{"formula": "Fe10 W2 Y1", "sg": "Immm", "xc": "r2SCAN", "energy above the ground-state hull [meV per atom]": 84, "energy of cohesion [eV atom⁻¹]": 5.05, "N(E_F) [per eV per atom]": 0.51, "unrenormalized Sommerfeld coefficient γ_0 [mJ/(mol K²)]": 15.7, "ρ [g cm⁻³]": 9.48, "formation energy per atom including spin-orbit coupling [eV atom⁻¹]": 0.082}
{"formula": "delafossite CuScO₂", "sg": "R3̄m", "xc": "first-order quasi-harmonic phonons in HSE06 (with r²SCAN's k-mesh correction)", "coefficient of linear thermal expansion α_L at room temperature, averaged over directions (HSE06 hybrid functional) [ppm/K]": 4.9, "mean α_L (HSE06, 300–1000 K) [ppm/K]": 6.3, "HSE06 Grüneisen parameter γ at room temperature": 0.79, "thermal pressure coefficient γ_V at room temperature calculated with HSE06 [MPa/K]": 2.01, "HSE06 bulk modulus (Reuss average) at room temperature [GPa]": 137.1, "constant-pressure heat capacity C_p at room temperature (HSE06) [J/(mol K)]": 78.8}